Fm-3m CaO(100) on R-3m Th3N4(01-15) was studied in r²SCAN+rVV10, where its work of interfacial separation equals 0.686 J m-2, its shortest distance across the interface equals 2.36 Å and its interface dipole barrier equals -0.838 eV.

Within DD-RSH-CAM+SOC, tetragonal ordered CdSe₀.₅Te₀.₅ (space group No. 122) is found to have a calculated lowest direct band-gap energy E_dir of 1.486 eV.